Simulation summary

* F-43m InP(100) on F-43m CdSe(100), fit 4: r2SCAN+rVV10 with HSE06 band edges (remark: this method missed its lab check) conduction band lineup (InP measured from CdSe) 0.06 eV
* GaAs(110) [F$\bar{4}$3m]/CuInSe$_{2}$(110) [I$\bar{4}$2d] stack: HSE06 (remark: this method missed its lab check) conduction band lineup (GaAs measured from CuInSe$_{2}$) 0.77 eV